Computed values

Rh3Sb (space group I4/mmm)
functional: GGA-PBEsol
bulk modulus K: 235 GPa

Fe2CoAl (space group Pmmm)
functional: r2SCAN with spin–orbit coupling
net spin magnetization: 1.56 T

La$_3$RuPd$_2$ (space group P4/mmm)
functional: r2SCAN meta-GGA
unscreened intraband plasma energy: 3.90 eV
unscreened plasma energy (minimum over polarisation directions): 3.74 eV
lowest plasmon frequency: 10.80 eV
plasmonic figure of merit −ε′/ε″ at 633 nm: 0.00
solar absorptance of an opaque sample: 43 %
VLT (10 nm film): 23 %

Ba2LaFe2O7 (space group I4/mmm)
functional: r2SCAN+U
VLT (10 nm film): 84 %
width of the hyperbolic region: 0.39 eV
average interband dielectric loss factor ε″ over the 800–2500 nm band: 3.7

Sc5CuIn4 (space group P4/mmm)
functional: r2SCAN meta-GGA
DOS at E$_F$: 0.58 per eV per atom

Y5FeAg2 (space group Pbam)
functional: r2SCAN meta-GGA
closest Y–Fe contact distance: 2.61 angstrom
closest Y–Ag contact distance: 2.99 angstrom

ScTiCo$_2$Si$_2$ (space group P2$_1$/m)
functional: r2SCAN meta-GGA
calculated density: 5.37 g/cm3
cohesive energy (E$_{coh}$): 5.34 eV atom⁻¹
D(E$_F$): 0.297 per eV per atom

ordered TlIn$_{0.5}$Ga$_{0.5}$Se$_2$ (space group I$\bar{4}$)
functional: HSE06 hybrid DFT
calculated VBM–CBM gap: 2.3 eV